{"compound": "HfO2", "space_group": "Pca21", "system": "F_O–Sr_Hf pair", "method": "hybrid DFT (HSE06)", "remark": "the host may rearrange around F_O–Sr_Hf(+1)", "net spin moment (charge +1) [μB]": 0}
{"compound": "zinc blende SiGe", "space_group": "F-43m", "system": "As_Si, an ordered alloy", "method": "hybrid DFT (HSE06)", "net spin moment (charge +1) [μB]": 0}
{"compound": "GaAs", "system": "Se_As–H_i pair", "method": "hybrid DFT (HSE06)", "net spin moment (charge +2) [μB]": 0, "net spin moment (charge 0) [μB]": 0}
{"compound": "zinc-blende ZnS", "space_group": "F-43m", "system": "Al on Zn's site next to Cl on S's site", "method": "hybrid DFT (HSE06)", "remark": "the host may rearrange around Al_Zn–Cl_S(0)", "net spin moment (charge 0) [μB]": 0}
{"compound": "AlN", "system": "S_N–Zr_Al pair", "method": "hybrid DFT (HSE06)", "net spin moment (charge +2) [μB]": 0, "net spin moment (charge +1) [μB]": 1, "net spin moment (charge 0) [μB]": 2, "net spin moment (charge -1) [μB]": 1}
{"compound": "4H-SiC", "system": "Al_Si–F_C pair", "method": "hybrid DFT (HSE06)", "net spin moment (charge +2) [μB]": 0, "net spin moment (charge 0) [μB]": 0}
{"compound": "α-SnO", "space_group": "P4/nmm", "system": "Ga on Sn's site next to interstitial H", "method": "hybrid DFT (HSE06)", "net spin moment (charge 0) [μB]": 0}
{"compound": "fluorite CaF2", "system": "V_Ca–V_F pair", "method": "hybrid DFT (HSE06)", "net spin moment (charge 0) [μB]": 1, "net spin moment (charge -1) [μB]": 0, "net spin moment (charge -2) [μB]": 1}
{"compound": "α-quartz SiO2", "system": "B_Si–F_i pair", "method": "hybrid DFT (HSE06)", "remark": "B_Si–F_i can rearrange into a lower defect", "net spin moment (charge -1) [μB]": 1}
{"compound": "β-Ga2O3", "system": "V_Ga", "method": "hybrid DFT (HSE06)", "remark": "v_Ga(+1) can rearrange into a lower defect; the host may rearrange around v_Ga(+1); v_Ga can rearrange into a lower defect", "net spin moment (charge +1) [μB]": 2}
{"compound": "2H-MoS2", "system": "N_S–Ti_Mo pair", "method": "hybrid DFT (HSE06)", "net spin moment (charge -1) [μB]": 0, "net spin moment (charge -2) [μB]": 1}
{"compound": "monoclinic ZrO2", "system": "Sr_Zr–Sr_Zr pair", "method": "hybrid DFT (HSE06)", "net spin moment (charge -4) [μB]": 0}
{"compound": "ZrHfO4", "space_group": "Pc", "system": "Sc_Hf–Si_Hf pair, an ordered alloy", "method": "hybrid DFT (HSE06)", "net spin moment (charge 0) [μB]": 1, "net spin moment (charge -1) [μB]": 0}
{"compound": "ZnTe", "system": "N_Te–N_Te pair", "method": "hybrid DFT (HSE06)", "remark": "the host may rearrange around N_Te–N_Te(+2)", "net spin moment (charge +2) [μB]": 0}
{"compound": "bixbyite In2O3", "system": "C_O–W_In pair", "method": "hybrid DFT (HSE06)", "remark": "C_O–W_In(+5) has rearranged away from the named sites; the host may rearrange around C_O–W_In(+5); C_O–W_In(+5) may not be converged; a level of C_O–W_In may be missing", "net spin moment (charge +5) [μB]": 0}
{"compound": "Si", "system": "As_Si–Te_Si pair", "method": "hybrid DFT (HSE06)", "net spin moment (charge +2) [μB]": 1, "net spin moment (charge +1) [μB]": 0}